First-principles data

| compound | symmetry | theory | result |
|---|---|---|---|
| Al3P2As | P3m1 | SevenNet-0 (machine-learned potential) | unit cell volume (6 atoms) 129.8 Å³ |
| GaB4N3P2 | Cm | DFT-PBEsol | unit cell volume (20 atoms) 184.9 Å³; volume per atom 9.244 Å³ |